According to r2SCAN+rVV10, Ba2Pd3AuBi4 (P-4m2) has a states at Fermi level with spin-orbit coupling of 0.43 per eV per atom.
According to r2SCAN+rVV10, C6H5Cl3KNO5Ru (P-1) has a layer thickness between outermost nuclei of 10.56 Å, a layer spacing in the crystal of 8.74 Å and a shortest contact between layers of 2.12 Å.
According to r²SCAN, Ac2GeF8 (C2) has a hole mass (along b) of 1.8 m_e.
At the r²SCAN level, GeSe (germanium(II) selenide) (R3m) shows an energy above hull of 68 meV/atom, a cohesive energy of 3.37 eV/atom and a density of 5.28 g/cm³. Experimentally, GeSe (Pnma) has a cohesive energy of 642 kJ/mol (heats of formation) and a density of 5.6 g/cm³.
According to r²SCAN, RhIrTaO6 (P42nm) has a formation energy of -1.74 eV per atom.
At the r²SCAN level, GdCr2Al20 (Fd-3m) shows a states at the Fermi level of 0.42 per eV per atom.
According to r2SCAN+rVV10, the C–N exchange defect in Y6CN2 (C2/m) (charge: 0) has an energy to exchange two nearby atoms of -0.07 eV.
According to r2SCAN+rVV10, Na5BiTe4 (Immm) has an energy above hull of 82 meV/atom, a cohesive energy of 2.66 eV/atom, a density of 4.11 g/cm³ and a formation energy with spin-orbit coupling of -0.810 eV/atom.
According to r²SCAN, Eu2Be2SiO7 (P-421m) has a field gradient Vzz (Be) of -0.41 ×10²¹ V/m², a field gradient's asymmetry (Be) of 0.65, a quadrupole coupling size (Be) of 0.530 MHz, a highest NQR line (Be) of 0.283 MHz, a field gradient Vzz (Si) of 0.75 ×10²¹ V/m² and a field gradient's asymmetry (Si) of 0.00.
According to r²SCAN, VRh6Zn5 (Cmmm) (remark: metallic, and in good metals electrons carry most of the heat) has a bulk over shear modulus of 2.54, a longitudinal sound speed of 5.50 km/s, a transverse sound speed of 2.80 km/s, a mean sound speed of 3.14 km/s, a Debye temperature of 394 K and a minimum lattice thermal conductivity of 1.1 W/(m K).
According to r²SCAN, Ca3La2Ag4 (P-3m1) has a plasma frequency of 2.94 eV, a rms Fermi velocity of 3.59 ×10⁵ m/s, a resistivity times mean free path of 22.1 ×10⁻¹⁶ Ω m², a lowest plasma frequency of 2.75 eV, a highest plasma frequency of 3.04 eV and a resistivity times mean free path along best axis of 21.0 ×10⁻¹⁶ Ω m².
At the HSE06 + spin-orbit coupling level, valence-band holes in CaGaO(BO3) (Ccc2) (remark: The holes are so heavy that they may hop rather than move in bands, which the calculation assumes) shows a Seebeck coefficient at 300 K (doping 1e+18 per cm³) of 825 μV/K, a Seebeck coefficient at 300 K (doping 1e+19 per cm³) of 626 μV/K, a Seebeck coefficient at 300 K (doping 1e+20 per cm³) of 428 μV/K and a Seebeck coefficient at 300 K (doping 1e+21 per cm³) of 228 μV/K.